Computed values

r²SCAN gives BaCeZn₂Si₂ in P-3m1 a states at the Fermi level per eV per atom of its element (Ba 5d) of 1.25, a states at the Fermi level per eV per atom of its element (Ce 5d) of 1.15, a states at the Fermi level per eV per atom of its element (Ce 4f) of 0.55, a states at the Fermi level per eV per atom of its element (Zn 3d) of 0.010 and a states at the Fermi level per eV per atom of its element (Si 3p) of 0.14.